First-principles data

Q: What does PBE give for YNi₉Ga₄ in I4/mcm, tetragonal?
A: The cell volume V (56 atoms) is 739.2 Å³.

Task: estimate the HSE06 result for RuIrGeSi in P4mm.
Answer: unit-cell volume (4 atoms) 53.31 Å³ and volume per atom 13.33 Å³

Task: estimate the WC result for SrCl2 in Pnnm.
Answer: volume of the unit cell 196.1 Å³, number of atoms in the cell 6 and volume per atom 32.68 Å³

Task: estimate the vdW-DF-cx result for LiAgTa2O6 in R3.
Answer: cell volume (hexagonal axes, Z = 3) 344.9 Å³ and volume per atom 11.50 Å³

Task: estimate the LDA result for SiN₂ in Pa3̄, cubic.
Answer: unit cell volume (12 atoms) 86.34 Å³ and volume per atom 7.195 Å³

Q: What does AM05 give for PbGe7 in Pmm2?
A: The cell volume V is 202.1 Å³, the number of atoms in the cell is 8 and the volume per atom is 25.26 Å³.

Q: What does revTPSS give for marcasite-type RuP2 in Pnnm?
A: The conventional cell volume (6 atoms) is 85.98 Å³.

Q: What does MACE-MPA-0 (machine-learned potential) give for CdMn₂TiO₆ in R3, rhombohedral?
A: The unit cell volume (hexagonal axes) is 342.7 Å³ and the number of atoms in the cell is 30.

Q: What does HSE06 give for LiCuO₂ in C2/m, monoclinic?
A: The conventional cell volume (8 atoms) is 74.96 Å³.

Q: What does r2SCAN give for Ti5VCo4 in P4/mmm?
A: The volume of the unit cell is 136.9 Å³ and the number of formula units Z is 1.

Task: estimate the PBE result for InAl₂NSb₂ in I4̄m2, tetragonal.
Answer: cell volume (12 atoms) 277.0 Å³

Task: estimate the PBEsol result for B₃AlP₃As in Pmm2, orthorhombic.
Answer: cell volume V 111.7 Å³, number of atoms in the cell 8 and volume per atom 13.97 Å³